DFT results

YZr2Cu (space group P4mm) by MACE-MPA-0 (machine-learned potential) → shear modulus (Hill average) 35.56 GPa, Young's modulus (Hill average) 91.18 GPa, elastic constant C11 126.6 GPa, elastic constant C12 33.91 GPa, elastic constant C13 52.03 GPa, elastic constant C33 99.38 GPa
Cd2PtO4 (space group Cmmm, #65), with the lattice vectors of Ca2PtO4 by DFT-PBEsol → shear modulus (Hill average) 43.37 GPa, Young's modulus (Hill average) 115.0 GPa, Poisson's ratio (Hill average) 0.326, longitudinal speed of sound in a polycrystal 4.569 km/s, transverse speed of sound in a polycrystal 2.324 km/s